DFT results

formula; symmetry; case; theory; remark; result
C12H19N3O3; P21, No. 4; -; r2SCAN+rVV10 shifted to the HSE06 gap; -; "refractive index in the long-wavelength limit 1.65; electronic dielectric constant 2.71; RI at 589 nm 1.67; zero-frequency electronic birefringence Δn(0) 0.127; Δn(589 nm) 0.138; Abbe value 36"
GaTeS3; P21/c, No. 14; -; r2SCAN+rVV10; -; "S 3p electron count per atom (filled states) 4.5; occupied S 3p band centre relative to the VBM -2.49 eV"
FeCuAl2; Fm-3m; -; DFT-r2SCAN; -; "N_3d(E_F) of Fe in states/(eV·Fe atom) 0.60; N_3d(E_F) of Cu in states/(eV·Cu atom) 0.063; N_3p(E_F) of Al in states/(eV·Al atom) 0.17"
In2TeSe2; I41md, No. 109; -; r2SCAN+rVV10; -; "shear modulus μ 11.5 GPa; Young modulus 28.5 GPa; negative ratio of transverse to axial strain 0.24; mass density 5.04 g/cm3; incompressibility K 18.0 GPa; universal elastic anisotropy index 0.40"
amorphous Sb33Te54Se13; -; -; r2SCAN with HSE06's shift; "a learned potential made the glass; this method failed a lab check: Tauc gap, between like materials"; calculated E_g (Tauc) 0.688 eV
AlFe2Y2; P4/mbm, No. 127; -; DFT-r2SCAN; -; magnetic moment per atom 0.77 μB per atom
AgLiS; Cmme, No. 67; -; r2SCAN shifted to the HSE06 gap; -; "refractive index along the a axis at 589 nm 2.48; index of refraction for b-polarized light (589 nm) 2.34; refractive index along the c axis at 589 nm 2.44"
ordered K1.5Rb0.5AgBi; Pm, No. 6; -; r2SCAN+D3(BJ)-ATM; -; formation energy -0.41 eV/atom
wurtzite-stannite CdCu2SiS4; -; point defect P_Si; DFT-HSE06; -; "transition level ε(-/+) measured from the VBM 1.71 eV; transition level ε(-/+) measured down from the CBM 0.62 eV"
ScBaNaF6; P-31c, No. 163; -; DFT-r2SCAN; -; "m_e* in the ab plane 7.1 m₀; effective electron mass in the c direction 7.9 m₀"
GaAgGeS4; P1, No. 1; -; DFT-r2SCAN; -; magnetic moment per atom 0.00 μB per atom
tetragonal CuAl2(101)/tetragonal AgGaSe2(101) interface; -; -; r2SCAN+rVV10; -; "shortest film–substrate distance 2.39 Å; potential step due to the interface dipole 0.20 eV"
Ga2Sr3P4; C2/c, No. 15; -; strained cells' levels (r2SCAN, without spin-orbit coupling); -; deformation potential constant for holes 2.0 eV
OsPuB4; Cmmm, No. 65; -; DFT-r2SCAN; -; largest sphere-integrated spin magnetic moment 4.29 Bohr magnetons
moskvinite YNa2KSi6O15; -; point defect P_Si, site 8h at 0 0.15 0.72, in the growth that favours it most; r2SCAN with HSE06 band edges; -; formation energy (E_F = E_g/2) 0.43 eV
TiCu2BaTe4; P3121, No. 152; temperature: 600, bands: hse06, carriers: electrons, doping: 19; strained cells' stresses (r2SCAN); -; longitudinal modulus used as AMSET input 60 GPa
CaSb6O4(PO4)4; P-1; -; DFT-r2SCAN; -; formation energy -2.04 eV/atom
Sn3TiS5Se3; P1, No. 1; neutral point defect Vac_Sn (site 1 of 3), 24-atom cell; HISS; doubtful: the average over energy may be far from the value at the Fermi level itself, and can even change the other way; N(E) within ~0.4 eV of E_F 0.051 states/eV per atom
(10-1) KC6HO4Cl2·2H2O surface; P21/c, No. 14; terminated by H over O (out of CO), H (out of CHO2), KHO (out of KHOCl), Cl (out of KHOCl), H, CO, CHO2, CH2OCl, C, C2O, C2O, C, CH2OCl, CO2 (out of CHO2), C (out of CO) and KHOCl; r2SCAN+rVV10; -; specific surface energy 0.28 J m-2
Tc2La10Br15; P-1, No. 2; -; r2SCAN+rVV10; -; "Br 4p electron count per atom (filled states) 5.3; occupied Br 4p band centre relative to the VBM -4.99 eV"
Heusler Pd2TiSn; Fm-3m; -; PET-MAD (a learned potential that was trained on r2SCAN), at its own relaxed structure and not DFT's; -; formation energy -0.61 eV/atom
Lu6UO12; R-3; -; DFT-r2SCAN; -; κ_L(isotopically pure)/κ_L(natural) − 1 (r2SCAN, 300 K) 0.02 %
TiIrPtZn; I-4m2; -; DFT-r2SCAN; -; "elastic constant C11 309 GPa; elastic constant C12 189 GPa; elastic constant C13 190 GPa; elastic constant C33 312 GPa; elastic constant C44 117 GPa; elastic constant C66 161 GPa"
Y3Al2; P42/mnm; -; DFT-r2SCAN; -; "vib. free energy (50 K) 28 meV/atom; vib. free energy (100 K) 24 meV/atom; vib. free energy (200 K) 4 meV/atom; vib. free energy (298 K) -27 meV/atom; vib. free energy (600 K) -166 meV/atom; vib. free energy (1000 K) -410 meV/atom"